First-principles data

r2SCAN meta-GGA predicts that cubic RuTe$_{2}$ in Pa-3 has a binding energy E$_{b}$ of the Frohlich hole polaron of 10 meV and an electron Fröhlich polaron binding energy of 5 meV.